Calculated properties

According to r2SCAN meta-GGA, InLaO6Te (space group P312, #149) (remark: signs depend on the cell's orientation) has a second-harmonic generation coefficient d22 of -0.77 pm/V.
At the r2SCAN meta-GGA level, B2BaRu2 (space group I4/mmm, #139) shows a computed VBM–CBM gap of 0.00 eV.
According to r2SCAN meta-GGA, SnTeZr (space group I4/mmm, #139) has a total DOS at the Fermi energy calculated with SOC of 0.47 per eV per atom.
According to r²SCAN+U, Tl3Zn2VF9 (space group P-3m1) has an E_form of -2.44 eV per atom.
According to HSE06 with spin–orbit coupling, In2SeTe2 (space group Cc, #9) has an undoped Seebeck coefficient α at 900 K (scattering rate ∝ DOS) of -816 uV/K.
At the DFT (PBEsol) level, Al3CCr3 (space group Fd-3m, #227) shows an E_form of 0.01 eV per atom.
At the r2SCAN meta-GGA level, Al2MnTi8 (space group Immm, #71) shows a magnetic moment per atom of 0.00 μ_B/atom.
According to PET-OMAD-S (machine-learned potential), HfNi4Si4Ta (space group Cmmm, #65) (pressure: 5 GPa) has a lowest zone-center optical phonon frequency (negative if imaginary) of 93.78 cm-1.
According to HSE06 hybrid DFT, the (10-10) surface of BaMg2Sb2 (space group P-3m1) (ending in half a plane of Ba over MgSb, from the bulk band edges) has a CBM depth below vacuum of 1.81 eV.
According to PET-OMat-S (machine-learned potential), a neutral sulfur vacancy defect (site 5 of 5) in Nb2S5Se3W2 (space group Cm, #8) (relative to the pure elements, supercell of 24 atoms) (remark: doubtful: it includes the strain energy of another functional's geometry) has a defect formation energy of 2.49 eV.
According to r2SCAN meta-GGA, CuMg8Zn2 (space group C2/m, #12) has a DOS at the Fermi level of 0.29 per eV per atom.
According to r²SCAN+rVV10, orthorhombic Ca2SnO4(010) with a hexagonal MgMoN2(0001) overlayer has a work of separation of 2.54 J/m², a smallest cross-interface atomic separation of 1.97 Å and an interface dipole Δ of 0.72 eV.
At the r²SCAN+rVV10 level, Pd2ScSn2 (space group Pmmn, #59) shows an E_form of -0.73 eV per atom.
At the r²SCAN+U level, B2CeCrO6 (space group R-3, #148) (for T = 300 K) shows a frequency at which the normalised accumulated lattice thermal conductivity reaches 50% of 64 cm-1 and a frequency at which the normalised accumulated lattice thermal conductivity reaches 90% of 248 cm-1.
At the r²SCAN+rVV10 level, GdTe6Th (space group Amm2, #38) shows an elongation of the Wulff polyhedron of 1.05, a flatness of the Wulff polyhedron of 2.71, a fractional area of the dominant set of symmetry-equivalent faces on the Wulff polyhedron of 55 %, an area-weighted mean surface energy from the Wulff construction of 0.36 J/m², an energy of formation for a particle 5 nanometres in size of -1.005 eV per atom and a sphericity Ψ of the equilibrium particle shape of 0.79.
At the v2-sregTM level, As5Mo4P3 (space group Cm, #8) shows a DOS near EF (about ±0.4 eV) of 0.343 states/eV per atom.